DFT results

* tetragonal Ba₄BiSbN [I4mm]: r²SCAN+rVV10 ωp 2.27 eV, r.m.s. Fermi speed 4.04 ×10⁵ m/s, ρλ 44.5 ×10⁻¹⁶ Ω m², minimum plasma frequency 0.70 eV, largest principal plasma frequency 2.73 eV, best-axis ρλ 31.5 ×10⁻¹⁶ Ω m²
* triclinic gadolinium cobalt iodide (Gd₄CoI₅) [P1̄]: r²SCAN+rVV10 atomic volume 33.7 A^3/atom
* hexagonal Hf-Zr-Ni-Al compound HfZrNi₄Al₂ [P6̄m2]: r2SCAN worst-axis resistivity scaling figure of merit ρ0 × λ 14.7 ×10⁻¹⁶ Ω m²
* rhombohedral Y-Cu-Ga compound Y₃Cu₂Ga₇ [R3̄m]: r2SCAN interband ε2 at 3 eV 22, interband ε2 at 5 eV 7.9